DFT results

SnZnP₂ [P31m, No. 157] by r2SCAN+rVV10 => net moment per formula unit 0.00 μB
Al₁₃Ni₇Ce₃Ge₆ [R3m, No. 160] by DFT (r2SCAN) (remark: the magnetic order is undecided) => total magnetic moment per formula unit 1.14 μB
USi3 [Pm-3m] by DFT (r2SCAN) => net moment per formula unit 0.00 μB
CoGa2VTe6 [C2] by r2SCAN+rVV10 (remark: the magnetic order is undecided) => magnetic moment 0.00 μB per formula unit
Cr₂KH₇ [Amm2, No. 38] by DFT (r2SCAN) => total magnetic moment per formula unit 0.00 μB
NiMnSc2O6 [R3] by r2SCAN+U (remark: the magnetic order is undecided) => net magnetic moment per formula unit 1.0 μB
Fe₂LaSbAs [Cmcm, No. 63] by DFT (PBEsol) (remark: another spin order may be lower) => total magnetic moment per formula unit 3.57 μB
Pt₂Ca₅Ge₂ [Cmce, No. 64] by DFT (r2SCAN) => total magnetic moment per formula unit 0.00 μB
Ga₂Mg₂O₅ [C2/m, No. 12] by DFT (r2SCAN) => net moment per formula unit 0.00 μB
AgIBr [P1̄, No. 2] by DFT (LDA) => net moment 0.00 μB/formula unit
Cu₂Pt₅W₂ [I4/mmm, No. 139] by DFT (r2SCAN) => magnetic moment 0.00 μB/formula unit
MnCrTi [Imma, No. 74] by DFT (r2SCAN) => magnetic moment 0.9 μB per formula unit
EuCuAs [I41md] by hybrid DFT (HSE06) => magnetic moment per formula unit 7.00 μB
AlTm₂Ge₂ [P4/mbm, No. 127] by DFT (r2SCAN) (remark: 4f moments left out) => magnetic moment 0.00 μB per formula unit
orthorhombic Co₂P by DFT (PBE) => total spin moment 0.37 μB/formula unit
In₂RaTe₄ [I422, No. 97] by r2SCAN+rVV10 => magnetic moment 0.00 μB/formula unit